First-principles data

At the revPBE level, hexagonal CeCo3B2 (P6/mmm, No. 191) shows a net magnetization of 0.00 μB/atom.
At the r2SCAN+rVV10 level, a film of Co (0001) on bismite-structured Bi2O3 (−101) (remark: this method failed its lab check) shows a work of separation of 1.10 J/m2, a work of adhesion (lesser of the work of separation and twice the metal surface energy) of 1.10 J/m2 and a Young–Dupré contact angle of 125 degrees.
According to r2SCAN, rhombohedral Zr2RhAl3 (R-3m, No. 166) has an EFG V_zz (Al) of -1.57 ×10²¹ V/m², an Al-site field-gradient asymmetry parameter of 0.37, an Al NQCC (absolute value) of 5.55 MHz and a highest-frequency Al NQR line of 1.62 MHz.
According to HSE06, monoclinic RbInO2 (C2/c, No. 15) has a calculated energy band gap of 3.25 eV.
At the SOGGA11 level, tetragonal tantalum arsenide (I4_1md, No. 109) (+1% uniaxial deformation along [001]) shows a calculated energy band gap of 0.00 eV.
At the r2SCAN+rVV10 level, monoclinic TlTcBr6 (C2/m, No. 12) shows a convex hull distance ΔE_hull of 59 meV per atom, a cohesive energy E_c of 2.82 eV atom⁻¹, a theoretical density of 5.37 g/cc and a ΔH_f (incl. SOC) of -0.564 eV atom⁻¹.
At the LDA level, triclinic Cs2S2O5 (P1, No. 1) shows a volume per atom of 20.3 Å³/atom.
At the HSE06 level, tetragonal Cu2CdO4 (I4_1/a, No. 88) shows a high-frequency dielectric constant of 7.29, an index of refraction of 2.70, a birefringence Δn of 0.611, a normal-incidence reflectance below the band gap of 0.211 and a high-frequency polarizability α_∞ of 12.1 Å³ per formula unit.
At the r2SCAN+rVV10 level, KAg2IrCl6 (R-3) shows a calculated SOC-corrected minimum direct gap of 2.39 eV.
According to r2SCAN, SrPd3B (I4mm) has an unscreened Drude plasma energy of 4.12 eV, a smallest principal Drude plasma energy ħω_p of 3.65 eV, an interband threshold energy E_ib of 0.45 eV, a total solar absorptance of an opaque surface of 46 %, a light transmittance τ_v of a 10 nm layer of 23 % and a hyperbolic bandwidth of 0.00 eV.
At the HSE06 level, Cs2TiI4F2 (C2/m) shows a calculated energy band gap of 1.76 eV.
At the HSE06 level, trigonal AgIn(BF4)2 (P-3, No. 147) shows a calculated energy band gap of 5.00 eV.
According to r2SCAN, Sc3Au2Hg3 (P-62m) has a theoretical density of 11.38 g/cc, an energy above the convex hull of competing phases of -5 meV per atom, a cohesive energy E_c of 3.13 eV atom⁻¹ and an electronic DOS g(E_F) of 0.70 per eV per atom.
According to HSE06, RbMgCrI6 (P312) has a maximum site-projected spin moment of 3.223 μB.
According to r2SCAN+rVV10 shifted to the HSE06 gap, monoclinic Cs2SiTe2S (C2/m, No. 12) has an index of refraction for b-polarized light (589 nm) of 2.03, a refractive index n for 589 nm light polarised at 57° to the c axis of 2.21 and an index of refraction at 19° to the a-axis for a wavelength of 589 nm of 2.35.
At the r2SCAN level, monoclinic Sr2Pt6SnSi (C2/m, No. 12) shows an interband contribution to ε_2 at 0.5 eV of 45, an interband contribution to ε_2 at 0.75 eV of 40, an interband contribution to ε_2 at 1 eV of 33, an interband contribution to ε_2 at 1.25 eV of 25, an interband contribution to ε_2 at 1.5 eV of 21 and an interband contribution to ε_2 at 2 eV of 18.
At the r2SCAN+SOC level, the Br_Mg defect in pyrite-type magnesium peroxide (on 1 of 8 sublattice sites) shows a cell spin magnetic moment of 2.968 μB, a maximum site-projected spin moment of 1.053 μB and a largest single-atom μ_orb (magnitude) of 0.029 μB.
According to r2SCAN, tetragonal Zr2Pt9Zn (P4/mmm, No. 123) has a lightness in the CIE L*a*b* color space of 82, a redness (a*) of -1, a b* value of 0.00 and a chroma (C*_ab) of 1.
According to PBEsol+DMFT at 600 K with a fixed double counting, orthorhombic Co4NiB (Cmcm, No. 63) (double counting: fixed, bands: pbesol, kelvin: 600) has a smaller of the magnetic-ion shares of the valence and conduction band edge states in DMFT, taken as 0 when no gap exists or a wide band sets it of 0.00 % and an average long-lived magnetic moment of the Co atoms from DMFT of 1.12 μB.
At the r2SCAN level, monoclinic Sr2InRhO6 (P2_1/c, No. 14) shows a C11 of 222 GPa, a C12 of 121 GPa, a C13 of 122 GPa, a C22 of 219 GPa, a C23 of 99.9 GPa and a C33 of 248 GPa.
According to r2SCAN+rVV10, C6H2Cl3OTl (C2/c) has an electron effective mass along b of 0.57 m_e and an electron effective mass along [001] of 1.6 m_e.
According to r2SCAN, trigonal Pd2SnS3 (P-3m1, No. 164) has a plasma frequency of 2.71 eV, a Fermi-surface rms average of v_F of 3.56 ×10⁵ m/s, an electrical resistivity times electron MFP of 26.2 ×10⁻¹⁶ Ω m², a smallest principal plasma frequency of 2.70 eV, a maximum Drude plasma frequency of 2.71 eV and a resistivity scaling figure of merit ρλ for the best axis of 25.2 ×10⁻¹⁶ Ω m².
According to r2SCAN, CrFePt6 (P4/mmm) has a size of the spin moment per chromium atom with spin-orbit interaction included of 3.27 μB and a size of the spin moment per iron atom with spin-orbit interaction included of 3.52 μB.
At the r2SCAN level, tetragonal Mg8In (I4/mmm, No. 139) shows an interband contribution to ε_2 at 3 eV of 3.0 and an interband contribution to ε_2 at 5 eV of 0.60.